Computed values

silver orthosilicate (No. 86) was studied in r²SCAN + SOC (remark: The undoped crystal's own electrons and holes change the coefficient by 10 μV/K or more up to 10¹⁸ per cm³ at 900 K, and the second set's often at heavier doping and lower temperature too. Those values hang on the gap, and on giving electrons and holes the same relaxation time. r2SCAN usually makes a gap too narrow. HSE06 gives these bands a gap of 1.84 eV), where its undoped Seebeck coefficient (600 K) equals -240 μV/K and its undoped Seebeck coefficient (900 K) equals -228 μV/K.
Th2N2S (No. 164) was studied in r²SCAN + SOC, where its undoped Seebeck coefficient (a, 900 K) equals 65 μV/K and its undoped Seebeck coefficient (c, 900 K) equals -998 μV/K.